{"formula": "orthorhombic NbNi2", "sg": "Immm", "xc": "SOGGA", "conventional cell volume (6 atoms) [Å³]": 75.00}
{"formula": "δ-tantalum nitride", "xc": "PBE", "volume of the unit cell [Å³]": 86.09, "number of formula units Z": 4}
{"formula": "NaCoF3", "sg": "Cmcm", "xc": "r2SCAN", "unit cell volume (Z = 4) [Å³]": 225.7}
{"formula": "rhombohedral Ba2PdZn", "sg": "R3m", "xc": "rev-vdW-DF2", "cell volume V (hexagonal axes, 12 atoms) [Å³]": 439.1}